DFT results

According to r²SCAN+rVV10, C18H14F4I2N2S2 (P-1, No. 2) has an elastic modulus c24 of 0.7 GPa, an elastic modulus c25 of 0.9 GPa, an elastic modulus c26 of 1.0 GPa, an elastic modulus c34 of -1.4 GPa, an elastic modulus c35 of -2.2 GPa and an elastic modulus c36 of 1.9 GPa.
At the r²SCAN level, La2PdPt (P21/m, No. 11) shows an elastic modulus c44 of 26.0 GPa, an elastic modulus c55 of 18.0 GPa, an elastic modulus c66 of 30.8 GPa, an elastic modulus c15 of 1.6 GPa, an elastic modulus c25 of 3.0 GPa and an elastic modulus c35 of -3.5 GPa.